Simulation summary

DFT-PBEsol predicts that famatinite-type InGa3P4 [I-42m, No. 121] has a cell volume of 340.4 Å³ and a number of formula units Z of 2.
DFT-r2SCAN gives calcium nickel antimonide (CaNi4Sb12) [Im-3, No. 204] a unit cell volume (Z = 2) of 795.6 Å³.
DFT-PBEsol predicts that Pb2GeSiSe8 [C2/m, No. 12] has a unit cell volume of 598.7 Å³ and a number of formula units Z of 2.
PBEsol+D3 predicts that CSe2 [P42/mnm] has a unit cell volume of 166.7 Å³ and a number of formula units Z of 2.
DFT-PBEsol predicts that intermetallic Co3Cu [Imm2, No. 44] has a conventional cell volume (Z = 2) of 84.77 Å³.
r2SCAN+D4 gives hafnium telluride (Hf2Te11) [Amm2, No. 38] a unit-cell volume (52 atoms) of 1841 Å³.
DFT (LDA) gives Mg4SSe3 [Pm-3m, No. 221] a cell volume of 151.4 Å³ and a number of formula units Z of 1.
r2SCAN+U gives Co3Sb4O6F6 [R3] a unit cell volume (hexagonal axes) of 819.7 Å³ and a number of atoms in the cell of 57.